DFT results

compound  space group  functional  result
CsRbLi4Sb2  Pmm2, #25  r²SCAN+rVV10  density of states effective mass for electrons 0.29 mₑ; effective density of states for electrons at room temperature 4e+18 cm⁻³; energy offset of the second conduction band from the first 0.63 eV; mh* 0.48 mₑ; DOS effective mass m*_DOS (holes) 1.1 mₑ; effective density of states at the valence band edge at room temperature 2.9e+19 cm⁻³
K2BaBiH  P4/mmm, #123  r²SCAN+rVV10  density of states effective mass for electrons 0.71 mₑ; effective density of states for electrons at room temperature 1.5e+19 cm⁻³; energy offset of the second conduction band from the first 0.00 eV; mh* 0.32 mₑ; DOS effective mass m*_DOS (holes) 0.86 mₑ; effective density of states at the valence band edge at room temperature 2e+19 cm⁻³
CaSc2Se4  P2/m  r²SCAN+rVV10  density of states effective mass for electrons 0.79 mₑ; effective density of states for electrons at room temperature 1.7e+19 cm⁻³; energy offset of the second conduction band from the first 0.95 eV; mh* 0.51 mₑ; DOS effective mass m*_DOS (holes) 0.62 mₑ; effective density of states at the valence band edge at room temperature 1.2e+19 cm⁻³
BaNbO2(AsO4)  P21/c, #14  r2SCAN  density of states effective mass for electrons 8.6 mₑ; effective density of states for electrons at room temperature 6.3e+20 cm⁻³; energy offset of the second conduction band from the first 0.00 eV; mh* 3.0 mₑ; DOS effective mass m*_DOS (holes) 7.8 mₑ; effective density of states at the valence band edge at room temperature 5.5e+20 cm⁻³
BaGeIrO6  P312, #149  r2SCAN  density of states effective mass for electrons 1.8 mₑ; effective density of states for electrons at room temperature 6.3e+19 cm⁻³; E(next same-spin CB) − E(lowest CB) 0.52 eV; mh* 8.8 mₑ; DOS effective mass m*_DOS (holes) 8.3 mₑ; effective density of states at the valence band edge at room temperature 6e+20 cm⁻³
Ag2PbTiF8  P2/m, #10  r2SCAN  density of states effective mass for electrons 6.0 mₑ; effective density of states for electrons at room temperature 3.7e+20 cm⁻³; energy offset of the second conduction band from the first 0.12 eV; mh* 9.1 mₑ; DOS effective mass m*_DOS (holes) 13 mₑ; effective density of states at the valence band edge at room temperature 1.2e+21 cm⁻³
Pb2BiTaO6  R-3, #148  r2SCAN  density of states effective mass for electrons 0.78 mₑ; effective density of states for electrons at room temperature 1.7e+19 cm⁻³; energy offset of the second conduction band from the first 1.20 eV; mh* 0.60 mₑ; DOS effective mass m*_DOS (holes) 1.3 mₑ; effective density of states at the valence band edge at room temperature 3.8e+19 cm⁻³
Cs2CdThO4  P2/m, #10  r2SCAN  density of states effective mass for electrons 0.37 mₑ; effective density of states for electrons at room temperature 5.7e+18 cm⁻³; energy offset of the second conduction band from the first 0.18 eV; mh* 1.9 mₑ; DOS effective mass m*_DOS (holes) 3.1 mₑ; effective density of states at the valence band edge at room temperature 1.4e+20 cm⁻³
Sr6CaHf(BO3)6  R-3, #148  r2SCAN  density of states effective mass for electrons 0.97 mₑ; effective density of states for electrons at room temperature 2.4e+19 cm⁻³; energy offset of the second conduction band from the first 0.09 eV; mh* 8.3 mₑ; DOS effective mass m*_DOS (holes) 16 mₑ; effective density of states at the valence band edge at room temperature 1.7e+21 cm⁻³
NiMn4O8  C2/m, #12  r²SCAN+U  density of states effective mass for electrons 2.7 mₑ; effective density of states for electrons at room temperature 1.1e+20 cm⁻³; E(next same-spin CB) − E(lowest CB) 0.08 eV; ΔE from CBM to opposite-spin CBM 0.76 eV; mh* 2.2 mₑ; DOS effective mass m*_DOS (holes) 2.4 mₑ
CuInCl4  I-4  r²SCAN+rVV10  density of states effective mass for electrons 0.48 mₑ; effective density of states for electrons at room temperature 8.3e+18 cm⁻³; energy offset of the second conduction band from the first 2.82 eV; mh* 17 mₑ; DOS effective mass m*_DOS (holes) 24 mₑ; effective density of states at the valence band edge at room temperature 2.9e+21 cm⁻³
HoAuO3  P21/m, #11  r2SCAN  density of states effective mass for electrons 1.9 mₑ; effective density of states for electrons at room temperature 6.3e+19 cm⁻³; energy offset of the second conduction band from the first 1.38 eV; mh* 1.6 mₑ; DOS effective mass m*_DOS (holes) 2.1 mₑ; effective density of states at the valence band edge at room temperature 7.5e+19 cm⁻³
TlBaUS4  I4mm, #107  r²SCAN+rVV10  density of states effective mass for electrons 13 mₑ; effective density of states for electrons at room temperature 1.2e+21 cm⁻³; E(next same-spin CB) − E(lowest CB) 0.00 eV; DOS effective mass m*_DOS (holes) 29 mₑ; effective density of states at the valence band edge at room temperature 4e+21 cm⁻³; separation of the two highest valence bands in the VBM spin channel 0.24 eV
Sr2Ti6O11N2  Cm  r2SCAN  density of states effective mass for electrons 2.8 mₑ; effective density of states for electrons at room temperature 1.1e+20 cm⁻³; energy offset of the second conduction band from the first 0.09 eV; mh* 9.4 mₑ; DOS effective mass m*_DOS (holes) 12 mₑ; effective density of states at the valence band edge at room temperature 1.1e+21 cm⁻³
SrTiSi3O9  P-6c2  r2SCAN  density of states effective mass for electrons 8.0 mₑ; effective density of states for electrons at room temperature 5.6e+20 cm⁻³; energy offset of the second conduction band from the first 0.02 eV; mh* 2.8 mₑ; DOS effective mass m*_DOS (holes) 7.2 mₑ; effective density of states at the valence band edge at room temperature 4.8e+20 cm⁻³
RaPdTeO6  P312  r2SCAN  density of states effective mass for electrons 3.2 mₑ; effective density of states for electrons at room temperature 1.5e+20 cm⁻³; energy offset of the second conduction band from the first 0.51 eV; mh* 4.4 mₑ; DOS effective mass m*_DOS (holes) 5.7 mₑ; effective density of states at the valence band edge at room temperature 3.4e+20 cm⁻³
SrLaTiO4  Aem2  r²SCAN+U  density of states effective mass for electrons 1.1 mₑ; effective density of states for electrons at room temperature 2.8e+19 cm⁻³; E(next same-spin CB) − E(lowest CB) 0.31 eV; ΔE from CBM to opposite-spin CBM 0.12 eV; mh* 2.4 mₑ; DOS effective mass m*_DOS (holes) 8.2 mₑ
RbSe3S  P-1  r²SCAN+rVV10  density of states effective mass for electrons 1.5 mₑ; effective density of states for electrons at room temperature 4.8e+19 cm⁻³; energy offset of the second conduction band from the first 0.47 eV; mh* 1.1 mₑ; DOS effective mass m*_DOS (holes) 1.3 mₑ; effective density of states at the valence band edge at room temperature 3.7e+19 cm⁻³
LaCeSiCl2  P3m1, #156  r²SCAN+rVV10  density of states effective mass for electrons 1.0 mₑ; effective density of states for electrons at room temperature 2.6e+19 cm⁻³; E(next same-spin CB) − E(lowest CB) 0.00 eV; DOS effective mass m*_DOS (holes) 21 mₑ; effective density of states at the valence band edge at room temperature 2.3e+21 cm⁻³; separation of the two highest valence bands in the VBM spin channel 0.30 eV
C13H16O  Cc, #9  r²SCAN+rVV10  density of states effective mass for electrons 4.6 mₑ; effective density of states for electrons at room temperature 2.5e+20 cm⁻³; energy offset of the second conduction band from the first 0.00 eV; mh* 5.9 mₑ; DOS effective mass m*_DOS (holes) 8.4 mₑ; effective density of states at the valence band edge at room temperature 6.1e+20 cm⁻³
MgCuAs  P4/nmm, #129  r2SCAN  density of states effective mass for electrons 0.92 mₑ; effective density of states for electrons at room temperature 2.2e+19 cm⁻³; energy offset of the second conduction band from the first 0.00 eV; mh* 0.22 mₑ; DOS effective mass m*_DOS (holes) 0.89 mₑ; effective density of states at the valence band edge at room temperature 2.1e+19 cm⁻³
C8H14O10S2  P21, #4  r²SCAN+rVV10  density of states effective mass for electrons 9.9 mₑ; effective density of states for electrons at room temperature 7.8e+20 cm⁻³; energy offset of the second conduction band from the first 0.00 eV; mh* 7.0 mₑ; DOS effective mass m*_DOS (holes) 6.0 mₑ; effective density of states at the valence band edge at room temperature 3.6e+20 cm⁻³
MgWO4  Pbcn, #60  r2SCAN  density of states effective mass for electrons 10 mₑ; effective density of states for electrons at room temperature 8e+20 cm⁻³; energy offset of the second conduction band from the first 0.00 eV; mh* 2.7 mₑ; DOS effective mass m*_DOS (holes) 4.5 mₑ; effective density of states at the valence band edge at room temperature 2.4e+20 cm⁻³
CuSc2SbO6  R3, #146  r2SCAN  density of states effective mass for electrons 0.60 mₑ; effective density of states for electrons at room temperature 1.2e+19 cm⁻³; energy offset of the second conduction band from the first 1.54 eV; mh* 9.2 mₑ; DOS effective mass m*_DOS (holes) 20 mₑ; effective density of states at the valence band edge at room temperature 2.3e+21 cm⁻³
NaTl2PuI6  R3, #146  r²SCAN+rVV10  density of states effective mass for electrons 8.0 mₑ; effective density of states for electrons at room temperature 5.7e+20 cm⁻³; E(next same-spin CB) − E(lowest CB) 0.00 eV; ΔE from CBM to opposite-spin CBM 1.69 eV; DOS effective mass m*_DOS (holes) 19 mₑ; effective density of states at the valence band edge at room temperature 2.1e+21 cm⁻³
CaMg2F6  C2/m, #12  r2SCAN  density of states effective mass for electrons 0.59 mₑ; effective density of states for electrons at room temperature 1.1e+19 cm⁻³; energy offset of the second conduction band from the first 2.09 eV; mh* 13 mₑ; DOS effective mass m*_DOS (holes) 23 mₑ; effective density of states at the valence band edge at room temperature 2.7e+21 cm⁻³
NaPbP3O9  P-1  r2SCAN  density of states effective mass for electrons 2.6 mₑ; effective density of states for electrons at room temperature 1.1e+20 cm⁻³; energy offset of the second conduction band from the first 0.38 eV; mh* 4.2 mₑ; DOS effective mass m*_DOS (holes) 6.0 mₑ; effective density of states at the valence band edge at room temperature 3.7e+20 cm⁻³
K3Er(SO4)3  Pc, #7  r2SCAN  density of states effective mass for electrons 0.65 mₑ; effective density of states for electrons at room temperature 1.3e+19 cm⁻³; energy offset of the second conduction band from the first 0.45 eV; DOS effective mass m*_DOS (holes) 15 mₑ; effective density of states at the valence band edge at room temperature 1.5e+21 cm⁻³; energy offset between the first and second valence bands 0.00 eV
K3Pr2DyTe6  C2/m, #12  r²SCAN+rVV10  density of states effective mass for electrons 1.3 mₑ; effective density of states for electrons at room temperature 3.8e+19 cm⁻³; energy offset of the second conduction band from the first 0.22 eV; mh* 0.55 mₑ; DOS effective mass m*_DOS (holes) 1.0 mₑ; effective density of states at the valence band edge at room temperature 2.5e+19 cm⁻³
Tl6HgBr8  R-3, #148  r²SCAN+rVV10  density of states effective mass for electrons 0.72 mₑ; effective density of states for electrons at room temperature 1.5e+19 cm⁻³; energy offset of the second conduction band from the first 1.53 eV; mh* 1.4 mₑ; DOS effective mass m*_DOS (holes) 4.4 mₑ; effective density of states at the valence band edge at room temperature 2.3e+20 cm⁻³
ErAuO3  P21/m, #11  r2SCAN  density of states effective mass for electrons 1.8 mₑ; effective density of states for electrons at room temperature 6.2e+19 cm⁻³; energy offset of the second conduction band from the first 1.36 eV; mh* 1.6 mₑ; DOS effective mass m*_DOS (holes) 2.1 mₑ; effective density of states at the valence band edge at room temperature 7.4e+19 cm⁻³
Cs2RhAgH6  P-3m1  r2SCAN  density of states effective mass for electrons 4.6 mₑ; effective density of states for electrons at room temperature 2.5e+20 cm⁻³; energy offset of the second conduction band from the first 0.00 eV; mh* 2.4 mₑ; DOS effective mass m*_DOS (holes) 5.0 mₑ; effective density of states at the valence band edge at room temperature 2.8e+20 cm⁻³